First-principles data

## MnNi4Ga3 (R-3m, rhombohedral)
r²SCAN results
magnetic moment: 4.60 μB per formula unit

## CsIrSi (P4/nmm, tetragonal)
GGA-PBE results
net moment: 0.00 μB/formula unit

## Fe2Co4Ni (C2/m)
LDA results
remark: another spin order may be lower
magnetic moment: 12.41 μB per formula unit

## UFe2P2 (I4/mmm, tetragonal)
r²SCAN results
remark: doubtful
net magnetic moment: 1.13 μB per formula unit

## VTe (vanadium monotelluride) (P4/nmm, tetragonal)
r²SCAN+rVV10 results
net magnetic moment: 0.00 μB per formula unit

## UAsTe (P4/nmm, tetragonal)
optB86b-vdW results
total spin moment: 2.28 μB per formula unit

## Zr5CSb3 (P6_3/mcm, hexagonal)
r²SCAN results
total spin moment: 0.00 μB per formula unit

## NaLu2Au3 (P4/mmm)
r²SCAN results
total spin moment: 0.00 μB per formula unit

## Hf3Rh4Sn4 (P-43m)
r²SCAN results
net moment per formula unit: 0.00 μB

## SrMnTh2N5 (I4/mcm)
r²SCAN results
magnetic moment per formula unit: 0.00 μB

## CsCl-type TiCu
GGA-PBEsol results
total spin moment per formula unit: 0.82 μB

## Ti2RuRhCo2Al2 (P-4m2, tetragonal)
TM results
remark: another spin order may be lower
net moment: 1.00 μB/formula unit

## YRhIn (P-62m, hexagonal)
r²SCAN results
total magnetic moment: 0.00 μB per formula unit

## Na2Mo2O7 (Cmce)
r²SCAN results
total magnetic moment: 0.00 μB/formula unit

## In3AlF6 (Pnnm)
r²SCAN results
magnetic moment: 0.00 μB/formula unit

## Ag2HgGeS4 (Pc)
HSE results
magnetic moment: 0.00 μB/formula unit

## Ba2YMn3O8 (P4/mmm)
r²SCAN results
remark: the magnetic order is undecided
total magnetic moment per formula unit: 0.00 μB

## Sc2V5Co6Sb7 (I-4m2, tetragonal)
GGA-PBEsol results
remark: the magnetic order is undecided
net moment: 3.62 μB/formula unit

## LiIrSi (P4/nmm, tetragonal)
r²SCAN results
total spin moment: 0.00 μB per formula unit

## MnTe (manganese telluride) (R-3m, rhombohedral)
LDA results
total magnetic moment per formula unit: 0.00 μB

## YRh2Al2 (P4/nmm, tetragonal)
r²SCAN results
magnetic moment per formula unit: 0.00 μB

## CrO3 (chromium trioxide) (Pm-3m, cubic)
GGA-PBEsol results
remark: not the ground state; doubtful
total spin moment per formula unit: 3.08 μB

## YScSeS (R3m, rhombohedral)
r²SCAN results
net moment: 0.00 μB per formula unit

## VCrPt14 (Imm2)
GGA-PBEsol results
remark: another spin order may be lower
total magnetic moment: 3.16 μB per formula unit

## Fe2Ni (I4/mmm, tetragonal)
r²SCAN results
magnetic moment per formula unit: 6.23 μB

## Heusler VNi2Sn (Fm-3m)
revPBE results
magnetic moment: 0.00 μB per formula unit

## Fe5GeSi2 (Pbam, orthorhombic)
GGA-PBE results
remark: another spin order may be lower
net moment: 4.53 μB per formula unit

## LuAlSe3 (Cmc2_1, orthorhombic)
r²SCAN+rVV10 results
magnetic moment: 0.00 μB/formula unit

## Dy3Ag3Sb4 (I-43d, cubic)
r²SCAN results
remark: 4f moments left out
net magnetic moment: 0.00 μB per formula unit

## Na2HgSiS4 (I-4, tetragonal)
r²SCAN results
total magnetic moment: 0.00 μB per formula unit

## tetrataenite (NiFe)
LAK results
remark: not the ground state; doubtful: it relaxed to a cell whose proportions differ from the given one's by over 8%
magnetic moment: 0.00 μB/formula unit

## Fe2As2N3Br3 (P1, triclinic)
LDA results
net magnetic moment per formula unit: 0.00 μB